Q: What does r²SCAN+D3(BJ) give for Zr3TiSe8 (space group Pmm2)?
A: The unit-cell volume is 312.4 Å³ and the number of formula units Z is 1.

Task: estimate the HSE06+D3 result for Tl₆SeS₂ (space group P31m).
Answer: unit-cell volume (Z = 1) 253.6 Å³

Q: What does DFT-r2SCAN give for Ti₇Nb₃MoB₁₂C₅ (space group R3m)?
A: The unit-cell volume (hexagonal axes, Z = 3) is 784.6 Å³ and the volume per atom is 9.340 Å³.

Q: What does DFT-r2SCAN give for TaNb₃C₃ (space group R3m)?
A: The unit-cell volume (hexagonal axes) is 261.3 Å³, the number of formula units Z is 3 and the volume per atom is 12.44 Å³.

Q: What does PET-OMat-S (machine-learned potential) give for perovskite GdScO₃?
A: The unit-cell volume is 255.9 Å³ and the number of atoms in the cell is 20.

Q: What does DFT-r2SCAN give for Al2PSb (space group R3m)?
A: The unit-cell volume (hexagonal axes) is 297.0 Å³, the number of formula units Z is 3 and the volume per atom is 24.75 Å³.

Q: What does DFT-PBEsol give for Hf₂Co₃NiSi₄ (space group C222)?
A: The unit-cell volume (20 atoms) is 260.8 Å³ and the volume per atom is 13.04 Å³.

Q: What does DFT-PBE give for CeAgSb2 (space group P4/nmm)?
A: The unit-cell volume is 204.5 Å³, the number of formula units Z is 2 and the volume per atom is 25.56 Å³.

Task: estimate the r²SCAN+D3(BJ) result for Cs₂Na₂HgSb₂ (space group R3̄m).
Answer: unit-cell volume (hexagonal axes, Z = 3) 917.0 Å³

Q: What does DFT-r2SCAN give for CrVO₃ (space group R3̄)?
A: The unit-cell volume (hexagonal axes) is 293.7 Å³ and the number of formula units Z is 6.

Task: estimate the DFT-r2SCAN result for Eu₂O₂S (space group P3̄m1).
Answer: unit-cell volume 87.90 Å³ and number of formula units Z 1

Q: What does r²SCANh give for NiScGa₁₅Sn₇O₄₀ (space group Pm)?
A: The unit-cell volume (64 atoms) is 746.2 Å³.

Task: estimate the SevenNet-l3i5 (machine-learned potential) result for SrAl₂ZrO₆ (space group R32).
Answer: unit-cell volume (hexagonal axes, Z = 3) 313.8 Å³

Q: What does DFT-r2SCAN give for Ca₂AgGe₂Si (space group Fmmm)?
A: The unit-cell volume (48 atoms) is 1071 Å³.

Q: What does DFT-r2SCAN give for IrGaO₄ (space group I4₁md)?
A: The unit-cell volume is 246.5 Å³ and the number of atoms in the cell is 24.

Q: What does optB88-vdW give for alamosite (PbSiO₃)?
A: The unit-cell volume is 904.2 Å³ and the number of atoms in the cell is 60.

Q: What does DFT-PBEsol give for Hf₂TaWCr₈ (space group P4̄m2)?
A: The unit-cell volume (Z = 1) is 164.0 Å³ and the volume per atom is 13.67 Å³.

Q: What does DFT-r2SCAN give for Sc3S4 (space group I4/mmm)?
A: The unit-cell volume is 275.9 Å³, the number of atoms in the cell is 14 and the volume per atom is 19.71 Å³.

Task: estimate the r²SCAN+rVV10 result for B4CN4 (space group P-3m1).
Answer: unit-cell volume 158.2 Å³ and number of atoms in the cell 18

Q: What does r²SCAN+rVV10 give for YCuIn₂ (space group Cmcm)?
A: The unit-cell volume is 337.0 Å³ and the number of formula units Z is 4.

Q: What does r²SCAN+rVV10 give for CsYHf₂Te₆ (space group Cmc2₁)?
A: The unit-cell volume is 1662 Å³ and the number of atoms in the cell is 40.

Task: estimate the DFT-r2SCAN result for Sc3SiO (space group Pm-3m).
Answer: unit-cell volume 79.65 Å³ and number of formula units Z 1

Q: What does r²SCAN+U give for AmTiSi3O9 (space group P-6c2)?
A: The unit-cell volume (28 atoms) is 359.8 Å³.

Q: What does PBEsol+D3(BJ)-ATM+SOC give for Rn (space group Fm-3m)?
A: The unit-cell volume (4 atoms) is 225.4 Å³.

Q: What does DFT-r2SCAN give for CrThS₃ (space group P2₁/m)?
A: The unit-cell volume is 208.6 Å³, the number of formula units Z is 2 and the volume per atom is 20.86 Å³.

Q: What does r²SCAN+rVV10 give for Bi₃Te₃BrCl₂ (space group P31m)?
A: The unit-cell volume is 304.7 Å³, the number of atoms in the cell is 9 and the volume per atom is 33.85 Å³.

Task: estimate the rVV10 result for ZnIn₂O₄ (space group R3m).
Answer: unit-cell volume (hexagonal axes, Z = 3) 287.4 Å³

Q: What does DFT-PBE give for V6Rh7Ga16 (space group Fm-3m)?
A: The unit-cell volume (116 atoms) is 1785 Å³ and the volume per atom is 15.39 Å³.

Task: estimate the DFT-r2SCAN result for ordered Ta₀.₅Nb₀.₅O₂ (space group I4₁).
Answer: unit-cell volume 561.1 Å³ and number of atoms in the cell 48

Task: estimate the DFT-r2SCAN result for Pr₁₀Si₆O₂₀(CN₂)N₄ (space group P1̄).
Answer: unit-cell volume (43 atoms) 590.0 Å³ and volume per atom 13.72 Å³

Task: estimate the MS0 result for Sc₂ZrAl₆ (space group P6/mmm).
Answer: unit-cell volume (9 atoms) 164.5 Å³

Task: estimate the DFT-PBEsol result for NbRhNi₂ (space group Pmmn).
Answer: unit-cell volume 101.7 Å³ and number of formula units Z 2